Calculated properties

rVV10 run on In3Ga3S3TeSe2 (P31m) finished: unit cell volume = 329.6 Å³, number of atoms in the cell = 12
HSE12s run on orthorhombic Ag7AuSn (Imm2) finished: unit cell volume (Z = 2) = 330.7 Å³
r²SCAN run on ZrSbH (P-6m2) finished: unit cell volume (3 atoms) = 49.17 Å³
RPBE+D3 run on tetragonal Cu2InGaSe4 (I-4) finished: unit cell volume = 372.3 Å³, number of formula units Z = 2, volume per atom = 23.27 Å³
r²SCAN run on triclinic KCa2Ta3O10 (P-1) finished: unit cell volume = 890.2 Å³, number of atoms in the cell = 64, volume per atom = 13.91 Å³
PBE+D3(BJ) run on trigonal Cd2HgS2Se (P3m1) finished: unit cell volume = 158.5 Å³, number of formula units Z = 1
r²SCAN run on LiNiAlBr6 (P312) finished: unit cell volume = 221.0 Å³, number of atoms in the cell = 9
PET-MAD-S 1.6 (machine-learned potential) run on orthorhombic SbGa2P2As (Imm2) finished: unit cell volume = 291.2 Å³, number of formula units Z = 2
r²SCAN run on LiIn (Fd-3m) finished: unit cell volume = 316.2 Å³, number of formula units Z = 8
r²SCAN run on HfPbGe2O8 (Cmmm) finished: unit cell volume (Z = 2) = 270.2 Å³
optB88-vdW run on hexagonal Mn2SeTe (P-6m2) finished: unit cell volume = 84.20 Å³, number of formula units Z = 1
r²SCAN run on hexagonal Mn6Ge2P (P-62m) finished: unit cell volume = 120.1 Å³, number of atoms in the cell = 9, volume per atom = 13.34 Å³
GGA-PBEsol run on orthorhombic MgCu2O3 (Pmmn) finished: unit cell volume (12 atoms) = 119.6 Å³
SOGGA run on orthorhombic LuNiIn2 (Cmcm) finished: unit cell volume = 308.5 Å³, number of formula units Z = 4
r²SCAN run on monoclinic Al7P2N3Sb2 (Cm) finished: unit cell volume (28 atoms) = 475.5 Å³
PW91 run on CuAu-type LiBi finished: unit cell volume = 48.29 Å³, number of atoms in the cell = 2, volume per atom = 24.14 Å³
r²SCAN run on hexagonal Ce2AuZnSi2 (P-6m2) (remark: doubtful: the cell isn't fully relaxed) finished: unit cell volume (6 atoms) = 131.6 Å³
r²SCAN run on tetragonal GdMg4Tl3 (P4/mmm) finished: unit cell volume (Z = 1) = 197.7 Å³
HSE06+D3 run on monoclinic HfZrSSe3 (Cm) finished: unit cell volume = 301.6 Å³, number of formula units Z = 2
r²SCAN run on In2SeBr4 (I4/mmm) finished: unit cell volume = 488.5 Å³, number of atoms in the cell = 14
GFN1-xTB (tight binding) run on monoclinic Bi4SnTe4 (C2/m) (remark: doubtful: it relaxed to a cell whose proportions differ from the given one's by over 8%) finished: unit cell volume (Z = 2) = 541.2 Å³
HSE run on orthorhombic ScInGaAl2N5 (C2221) finished: unit cell volume (40 atoms) = 490.7 Å³
r²SCAN run on TiMn2Al5 (I4/mmm) finished: unit cell volume = 232.6 Å³, number of atoms in the cell = 16
SevenNet-l3i5 (machine-learned potential) run on orthorhombic BaPbSn2O6 (Amm2) finished: unit cell volume = 290.6 Å³, number of atoms in the cell = 20, volume per atom = 14.53 Å³